Compound & Symmetry & Theory & Unit cell volume [Å³] & Number of formula units Z \\
\hline
Ir3In & Pm-3m & PBEsol & 60.85 & 1 \\